First-principles data

orthorhombic Ti2SnO5 [Pmmn] / DFT-HSE06 / conventional cell volume (16 atoms): 216.5 Å³
triclinic BiNbSb2Te6 [P-1] / r²SCAN+rVV10 / conventional cell volume: 1280 Å³ / number of formula units Z: 4
tetragonal Zr4Te3Se [I4mm] / HSE06+D3(BJ) / conventional cell volume: 349.7 Å³ / number of formula units Z: 2
monoclinic TaV2N [C2/m] / DFT-HSE06 / conventional cell volume: 97.28 Å³ / number of atoms in the cell: 8
orthorhombic In2Al3P2As3 [Imm2] / PET-MAD-S 1.6 (machine-learned potential) / conventional cell volume: 479.1 Å³ / number of atoms in the cell: 20
Pb4BeS4Se [Cm] / DFT-PBEsol / conventional cell volume (Z = 2): 502.1 Å³
Br [I4/m] / r²SCAN+D3(BJ) / conventional cell volume: 566.3 Å³ / number of atoms in the cell: 16
Ca3AuSn2 [P4/mmm] / DFT-HSE06 / conventional cell volume (6 atoms): 161.0 Å³
triclinic KH3PO4F [P1] / r²SCAN+rVV10 / conventional cell volume: 119.2 Å³ / number of formula units Z: 1
orthorhombic Zn4SnS6 [C222] / DFT-r2SCAN / conventional cell volume (22 atoms): 470.1 Å³ / volume per atom: 21.37 Å³
anatase TiO2 / DFT (LDA) / conventional cell volume: 132.3 Å³ / number of formula units Z: 4
Ir3Al4 [C2/m] / DFT-PBEsol / conventional cell volume: 234.6 Å³ / number of atoms in the cell: 14
rhombohedral Mg3TeO6 [R-3] / DFT-r2SCAN / conventional cell volume (hexagonal axes, 60 atoms): 661.2 Å³
tetragonal Ca2AgCd [P4/mmm] / DFT-HSE06 / conventional cell volume: 110.4 Å³ / number of formula units Z: 1
Tl7Se8 [Fm-3m] / DFT-r2SCAN / conventional cell volume (60 atoms): 1660 Å³ / volume per atom: 27.67 Å³
rhombohedral IrNiSi4 [R-3m] / PET-OMAD-S (machine-learned potential) / conventional cell volume (hexagonal axes, Z = 3): 255.3 Å³ / volume per atom: 14.18 Å³
Ag2Cu3Ge [R-3m] / DFT-PBEsol / conventional cell volume (hexagonal axes, Z = 3): 248.1 Å³
rhombohedral Rh3Cu3Ni2 [R-3m] / SevenNet-l3i5 (machine-learned potential) / conventional cell volume (hexagonal axes, Z = 3): 304.9 Å³
rhombohedral Nd2InTe [R-3m] / r²SCAN+rVV10 / conventional cell volume (hexagonal axes, 12 atoms): 385.7 Å³
anti-CdI2-type Ti2O [P-3m1] / HISS / conventional cell volume: 35.33 Å³ / number of formula units Z: 1
cubic NiCu2Al [F-43m] / DFT-PBEsol / conventional cell volume (Z = 4): 185.4 Å³
orthorhombic TiNbSi2 [Pmmm] / DFT-PBE / conventional cell volume: 61.31 Å³ / number of formula units Z: 1
HfSi2O6 [C222] / DFT-PBEsol / conventional cell volume (18 atoms): 309.6 Å³
trigonal LaYO3 [P3m1] / SevenNet-0 (machine-learned potential) / conventional cell volume: 76.49 Å³ / number of atoms in the cell: 5
ScNb2Si2 [P4/mbm] / DFT-HSE06 / conventional cell volume (Z = 2): 162.9 Å³
orthorhombic Co2PtNi [Cmmm] / DFT-PBEsol / conventional cell volume: 94.18 Å³ / number of atoms in the cell: 8
YTiPt [P4/nmm] / rMS-RPBEl / conventional cell volume (6 atoms): 130.0 Å³
tetragonal AcRu2As2 [I4/mmm] / DFT-r2SCAN / conventional cell volume (10 atoms): 202.0 Å³ / volume per atom: 20.20 Å³
monoclinic YHOS [P21/m] / DFT-HSE06 / conventional cell volume: 123.9 Å³ / number of formula units Z: 2
MgCuGa5 [P4/mmm] / DFT-r2SCAN / conventional cell volume (Z = 1): 119.1 Å³
trigonal MoV2S4Se2 [P-3m1] / rVV10 / conventional cell volume: 170.5 Å³ / number of atoms in the cell: 9 / volume per atom: 18.95 Å³
triclinic Mg8Hg3ReTe12 [P1] / r²SCAN+rVV10 / conventional cell volume: 805.4 Å³ / number of formula units Z: 1